Computed values

PET-OMAD-S (machine-learned potential) gives SnZnPb2Te4 (R3m) a unit cell volume (hexagonal axes, 24 atoms) of 716.3 Å³.
r²SCAN gives Be2CdMgTe4 (P3m1) a unit cell volume of 226.6 Å³ and a number of formula units Z of 1.
PET-OMat-S (machine-learned potential) gives ThO2 (Pnma) a unit cell volume of 167.1 Å³ and a number of atoms in the cell of 12.
GGA-PBE predicts that Pb5Li18Si3 (P3m1) has a unit cell volume of 476.3 Å³, a number of formula units Z of 1 and a volume per atom of 18.32 Å³.
GGA-PBEsol predicts that HgPbNa2Cl6 (R3) has a unit cell volume (hexagonal axes, Z = 3) of 798.1 Å³.
GGA-PBEsol predicts that HgPtF6 (R-3) has a unit cell volume (hexagonal axes, 24 atoms) of 341.5 Å³ and a volume per atom of 14.23 Å³.
GGA-PBE gives PdHfSi (Pnma) a unit cell volume (12 atoms) of 196.0 Å³.
r²SCAN predicts that β-MoGe2 has a unit cell volume (Z = 2) of 90.24 Å³.
LDA predicts that Sn2Pb2SeSTe2 (Pmm2) has a unit cell volume of 226.7 Å³ and a number of formula units Z of 1.
SevenNet-0 (machine-learned potential) predicts that rutile-type TaO2 has a unit cell volume of 71.85 Å³ and a number of atoms in the cell of 6.
LDA gives Cd2Mg2Cs4Sb3As (Fmm2) a unit cell volume of 1556 Å³ and a number of atoms in the cell of 48.
GGA-PBEsol gives Ga2AlLa3Ca6N3 (C2/m) a unit cell volume (30 atoms) of 697.0 Å³.
PBE+U gives Tm2EuO4 (Pnma) a unit cell volume of 401.8 Å³, a number of atoms in the cell of 28 and a volume per atom of 14.35 Å³.
MS1 gives ordered Cd0.5Zn0.5Se (Pmc21) a unit cell volume of 206.9 Å³, a number of atoms in the cell of 8 and a volume per atom of 25.86 Å³.
r2SCAN+rVV10 predicts that AuSbF2 (P1) has a unit cell volume (72 atoms) of 1275 Å³ and a volume per atom of 17.71 Å³.
r2SCAN+rVV10 predicts that GaZn2AgS4 (I-42m) has a unit cell volume (16 atoms) of 323.8 Å³.
HSE06 predicts that CdK2GeTe4 (I-4) has a unit cell volume of 620.1 Å³, a number of formula units Z of 2 and a volume per atom of 38.75 Å³.
r2SCAN+U gives AmCrO3 (Pnma) a unit cell volume (Z = 4) of 228.6 Å³.
r²SCAN gives VO2H2 (P-3m1) a unit cell volume of 41.25 Å³ and a number of atoms in the cell of 5.
r²SCAN gives BaAuZn3 (I4mm) a unit cell volume of 221.7 Å³, a number of formula units Z of 2 and a volume per atom of 22.17 Å³.
PBEsol+D3 predicts that PbSi2C3 (P3m1) has a unit cell volume (Z = 1) of 76.80 Å³.
r2SCAN+D4 gives BaCs2F4 (I4/mmm) a unit cell volume of 377.4 Å³ and a number of atoms in the cell of 14.
PET-OMat-S (machine-learned potential) predicts that Mg4HgSeTe4 (Cm) has a unit cell volume of 668.3 Å³ and a number of atoms in the cell of 20.
GGA-PBEsol predicts that Hg5CdS3Se3 (Cm) has a unit cell volume (24 atoms) of 650.5 Å³.